Calculated properties

calcite calcium carbonate, XPS O 1s signal
functional: HSE06
core-electron binding energy (CEBE) measured from the VB top: 528.35 eV

Sr2Ge3O8 in C2/m, XPS Ge 3d signal, reference: germanium, in space group 227
functional: r²SCAN
core-electron binding energy (CEBE) measured from the VB top: 28.81 eV
BE shift: -0.55 eV
ΔBE (initial-state contribution): -1.60 eV
BE shift due to core-hole screening: 1.04 eV

Sn2Ag3Si3P6 in I-43m, XPS Ag 3d5/2 signal
functional: HSE06
core-electron binding energy (CEBE) measured from the VB top: 366.83 eV

high-pressure clinoenstatite (magnesium metasilicate) in C2/c, XPS Si 2p signal, reference: silicon, in space group 227
functional: r²SCAN
core-electron binding energy (CEBE) measured from the VB top: 100.05 eV
BE shift: 1.26 eV
ΔBE (initial-state contribution): -1.16 eV
BE shift due to core-hole screening: 2.42 eV

SnPtS in Pca2_1, XPS Sn 3d signal, reference: white tin, in space group 141
functional: r²SCAN
core-electron binding energy (CEBE) measured from the VB top: 484.88 eV
BE shift: -0.02 eV
ΔBE (initial-state contribution): -0.58 eV
BE shift due to core-hole screening: 0.56 eV

Sr2Nb2O7 in Cmcm, O 1s core level, reference: IrO2, in space group 136
functional: r²SCAN
core-electron binding energy (CEBE) measured from the VB top: 527.89 eV
BE shift: -2.11 eV
ΔBE (initial-state contribution): -3.41 eV
BE shift due to core-hole screening: 1.30 eV

Ba3GeO in Pnma, O 1s core level, reference: IrO2, in space group 136
functional: r²SCAN
core-electron binding energy (CEBE) measured from the VB top: 529.25 eV
BE shift: -0.75 eV
ΔBE (initial-state contribution): -1.44 eV
BE shift due to core-hole screening: 0.70 eV

brookite (titanium dioxide), XPS Ti 2p3/2 signal
functional: HSE06
core-electron binding energy (CEBE) measured from the VB top: 455.35 eV

In7GeIrO8 in F-43m, XPS Ge 3d5/2 signal
functional: HSE06
core-electron binding energy (CEBE) measured from the VB top: 29.85 eV